Computed values

At the r²SCAN+rVV10 level, TiSb3S8 (R-3m, No. 166) shows a layer strain upon isolation from the bulk of 0.0 %, a center-to-center distance between adjacent layers in the bulk of 5.92 Å and a min. interlayer contact length of 3.56 Å.